With r²SCAN, we obtain for trigonal TaWMo (P3m1) an intensity reflection coefficient at 450 nm of 56 %, an intensity reflection coefficient at 550 nm of 56 %, an intensity reflection coefficient at 633 nm of 59 % and an intensity reflection coefficient at 650 nm of 59 %.
With r²SCAN, we obtain for monoclinic Ca2Pt6Sb (C2/m) an intensity reflection coefficient at 450 nm of 52 %, an intensity reflection coefficient at 550 nm of 54 %, an intensity reflection coefficient at 633 nm of 60 % and an intensity reflection coefficient at 650 nm of 61 %.
Calculations on hexagonal BaLaPt8B2 (P6/mmm) with r²SCAN yield an intensity reflection coefficient at 450 nm of 51 %, an intensity reflection coefficient at 550 nm of 55 %, an intensity reflection coefficient at 633 nm of 58 % and an intensity reflection coefficient at 650 nm of 58 %.
With r²SCAN, we obtain for rhombohedral ScZr3Ni8 (R3m) an intensity reflection coefficient at 450 nm of 53 %, an intensity reflection coefficient at 550 nm of 62 %, an intensity reflection coefficient at 633 nm of 70 % and an intensity reflection coefficient at 650 nm of 70 %.